MACE-MPA-0 (machine-learned potential) run on ZnCu4Hf (F-43m, cubic) finished: unit-cell volume = 327.0 Å³, number of atoms in the cell = 24, volume per atom = 13.63 Å³
r²SCAN run on Al2Pt2RuCoTi2 (C222, orthorhombic) finished: unit-cell volume (Z = 2) = 226.9 Å³
PET-OMat-S (machine-learned potential) run on AlMoN2 (P3m1, trigonal) finished: unit-cell volume (4 atoms) = 45.26 Å³
r2SCAN+U run on CuTl3O2 (P2_1/c, monoclinic) finished: unit-cell volume (Z = 4) = 556.6 Å³
r2SCAN+rVV10 run on Sn2NaCsSe5 (Cc, monoclinic) finished: unit-cell volume = 1111 Å³, number of formula units Z = 4, volume per atom = 30.86 Å³
GGA-PBE run on chromium(III) oxychloride (CrOCl) (Pmmn, orthorhombic) finished: unit-cell volume (6 atoms) = 109.2 Å³
MACE-MPA-0 (machine-learned potential) run on Pd12CoSn3 (P4/mmm) finished: unit-cell volume (16 atoms) = 258.4 Å³
PET-OMAD-S (machine-learned potential) run on Al2GaInSb4 (P-4m2, tetragonal) finished: unit-cell volume = 242.1 Å³, number of atoms in the cell = 8
DFT-LDA run on Hf2CN (P4/nmm, tetragonal) finished: unit-cell volume = 92.46 Å³, number of atoms in the cell = 8
DFT-LDA run on Ag2NaCl3 (I4/mmm, tetragonal) finished: unit-cell volume (Z = 2) = 234.5 Å³, volume per atom = 19.54 Å³
SOGGA run on LaRh2O6 (P-31m) finished: unit-cell volume (9 atoms) = 116.7 Å³, volume per atom = 12.97 Å³
r2SCAN+U+rVV10 run on CrFeBr4 (Pc, monoclinic) finished: unit-cell volume = 313.1 Å³, number of formula units Z = 2
GGA-PBEsol run on AgV (Pmma, orthorhombic) finished: unit-cell volume (Z = 2) = 59.10 Å³
SevenNet-l3i5 (machine-learned potential) run on cubic perovskite PbSnO3 (Pm-3m) finished: unit-cell volume = 70.23 Å³, number of formula units Z = 1
GFN1-xTB (tight binding) run on ZrSe (P6_3mc, hexagonal) finished: unit-cell volume = 106.2 Å³, number of formula units Z = 2, volume per atom = 26.56 Å³
r2SCAN+rVV10 run on cubic perovskite cesium magnesium chloride finished: unit-cell volume = 128.2 Å³, number of atoms in the cell = 5
GGA-PBE run on ZnMgO2 (P3m1, trigonal) finished: unit-cell volume = 98.28 Å³, number of atoms in the cell = 8, volume per atom = 12.28 Å³
r2SCAN+rVV10 run on barium hexafluorozirconate (BaZrF6) (P2_1/c, monoclinic) finished: unit-cell volume (32 atoms) = 443.2 Å³
GGA-PBE run on Ga3SbAs2 (P3m1, trigonal) finished: unit-cell volume = 155.2 Å³, number of atoms in the cell = 6, volume per atom = 25.86 Å³
r²SCAN run on Pt2NiLa (R-3m, rhombohedral) finished: unit-cell volume (hexagonal axes) = 648.0 Å³, number of atoms in the cell = 36
r²SCAN run on KPt5C11N11 (C2, monoclinic) finished: unit-cell volume (Z = 2) = 1033 Å³
PET-OMAD-S+D3(BJ) (machine-learned potential) run on MoSeTe (R3m, rhombohedral) finished: unit-cell volume (hexagonal axes, Z = 3) = 185.5 Å³
GGA-PBEsol run on InGa2PBi2 (P3m1, trigonal) finished: unit-cell volume = 176.7 Å³, number of formula units Z = 1
GGA-PBEsol run on CdSnBi2 (P4/mmm) finished: unit-cell volume (Z = 1) = 109.8 Å³